Calculated properties

According to PBEsol, Ti3Mg in #194 has a density of 4.00 g/cm^3, an energy relative to the most stable decomposition products of 173 meV per atom and a density of states at the Fermi level of 1.75 per eV per atom.